| Crystal | Space group | System | Theory | Result |
|---|---|---|---|---|
| ordered Hf0.5Zr0.5O2 | Pc | La–vacancy defect pair (La_Zr–V_O), an ordered alloy | r²SCAN | Eb for La_Zr[0] + V_O[2+] -> (La_Zr-V_O)[2+] (energy released on pairing) 0.94 eV; Eb for La_Zr[1-] + V_O[2+] -> (La_Zr-V_O)[1+] (energy released on pairing) 1.28 eV; Eb for La_Zr[1-] + V_O[1+] -> (La_Zr-V_O)[0] (energy released on pairing) 1.07 eV; Eb for La_Zr[1-] + V_O[0] -> (La_Zr-V_O)[1-] (energy released on pairing) 0.36 eV; Eb for La_Zr[1-] + V_O[2-] -> (La_Zr-V_O)[3-] (energy released on pairing) 0.31 eV |
| monoclinic C2H4N4S | P2_1/c | - | r2SCAN+rVV10 | elastic stiffness constant C44 9.6 GPa; elastic stiffness constant C55 1.8 GPa; elastic stiffness constant C66 13.1 GPa; elastic stiffness constant C15 -0.3 GPa; elastic stiffness constant C25 -2.2 GPa; elastic stiffness constant C35 -1.2 GPa |